DFT results

With r2SCAN, we obtain for Pt1 Tl1 in P63/mmc a unit cell volume of 87.40 Å³ and a number of atoms in the cell of 4.

With SCAN, we obtain for B5 Ba1 K1 O9 in P21/c a conventional cell volume of 791.7 Å³ and a number of atoms in the cell of 64.

With PBEsol, we obtain for Al1 As8 K2 Na7 Ti3 in C2 a unit cell volume (42 atoms) of 1080 Å³.

With PET-MAD-S 1.6 (machine-learned potential), we obtain for Cl3 Hg1 Sr1 in R3c a cell volume V (hexagonal axes, Z = 6) of 946.3 Å³.

Calculations on Ba2PdO3 in Immm with r2SCAN+rVV10 yield a unit cell volume of 207.5 Å³ and a number of formula units Z of 2.

Calculations on As1 Cl3 Sr3 in Pm-3m with r2SCAN+rVV10 yield a unit cell volume of 221.8 Å³ and a number of atoms in the cell of 7.

Calculations on N2 Sc1 Zr1 in I41/amd with revTPSS yield a unit cell volume (Z = 4) of 186.7 Å³ and a volume per atom of 11.67 Å³.

Calculations on PbFCl-type yttrium oxychloride with rev-vdW-DF2 yield a unit-cell volume of 100.4 Å³ and a number of atoms in the cell of 6.

With HSE06, we obtain for Si2 Ti1 W1 in P21/m a cell volume V of 114.2 Å³, a number of atoms in the cell of 8 and a volume per atom of 14.28 Å³.

With PBE+rVV10L, we obtain for Hg2 Sr1 Tl1 in Fm-3m a unit-cell volume of 449.2 Å³, a number of formula units Z of 4 and a volume per atom of 28.07 Å³.

Calculations on V8N in Fm-3m with HSE06 yield a unit cell volume (36 atoms) of 449.5 Å³.

With PBEsol, we obtain for rhombohedral cesium germanium tribromide a unit cell volume (hexagonal axes, Z = 3) of 496.1 Å³.

With SevenNet-0 (machine-learned potential), we obtain for BaBSe3 in P1 a unit-cell volume of 298.2 Å³ and a number of atoms in the cell of 10.

Calculations on Y2ScInN4 in P2/m with PET-OMat-S (machine-learned potential) yield a unit cell volume of 108.1 Å³, a number of atoms in the cell of 8 and a volume per atom of 13.51 Å³.

Calculations on As1 Bi1 Li6 in P-6m2 with WC yield a unit cell volume of 149.8 Å³, a number of formula units Z of 1 and a volume per atom of 18.73 Å³.

With PBEsol, we obtain for Bi4 Cd3 Hf4 Mg1 in Amm2 a unit cell volume of 574.7 Å³ and a number of formula units Z of 2.

With r2SCAN, we obtain for VRuGa in I4mm a unit cell volume of 81.00 Å³ and a number of atoms in the cell of 6.

Calculations on AGSe in P-4m2 with HSE06 yield a volume of the unit cell of 100.3 Å³ and a number of atoms in the cell of 4.

With r2SCAN+rVV10, we obtain for Ba6 N2 Sn1 in C2/c a cell volume of 1326 Å³ and a number of atoms in the cell of 36.

With r2SCAN, we obtain for Fe1 Mn1 Si4 in P4/mmm a volume of the conventional unit cell (Z = 1) of 75.00 Å³.

With PBEsol, we obtain for BiSb5O8S in P1 a cell volume V of 259.7 Å³, a number of atoms in the cell of 15 and a volume per atom of 17.31 Å³.

With r2SCAN, we obtain for titanium(II) sulfide in P-6m2 a cell volume V of 29.66 Å³ and a number of atoms in the cell of 2.

With r2SCAN, we obtain for Ag3 Au8 Ga2 in Cmmm a conventional cell volume of 488.8 Å³, a number of atoms in the cell of 26 and a volume per atom of 18.80 Å³.

Calculations on Cu2 I3 Rb1 in Cmcm with r2SCAN+rVV10 yield a cell volume V of 799.7 Å³ and a number of formula units Z of 4.

Calculations on NbSi2C3 in P3m1 with PET-MAD-S 1.6 (machine-learned potential) yield a unit-cell volume of 139.1 Å³ and a number of formula units Z of 2.

With SevenNet-l3i5+D3(BJ) (machine-learned potential), we obtain for As2 Cl1 F1 O6 Ti1 in P3 a cell volume (Z = 1) of 179.3 Å³ and a volume per atom of 16.30 Å³.

Calculations on Ga1 In2 N4 Sc1 in Pmm2 with r2SCAN yield a cell volume V of 92.50 Å³, a number of formula units Z of 1 and a volume per atom of 11.56 Å³.

With HSE06, we obtain for Br2 Cl2 Mg1 Rb2 in I4/mmm a unit cell volume (14 atoms) of 439.1 Å³.

With PBEsol, we obtain for Y2ScGaC in P4/mmm a unit cell volume (Z = 1) of 102.9 Å³.

Calculations on C8O4Se2 in Pnnm with r2SCAN+D3(BJ) yield a conventional cell volume (Z = 2) of 415.0 Å³ and a volume per atom of 14.82 Å³.

With PET-MAD-S 1.6 (machine-learned potential), we obtain for Al1 Ga4 P3 Sb2 in R3m a unit cell volume (hexagonal axes, 30 atoms) of 706.7 Å³.

Calculations on Ca3 Ge1 O1 in Imma with HSE06 yield a unit-cell volume of 420.3 Å³, a number of formula units Z of 4 and a volume per atom of 21.01 Å³.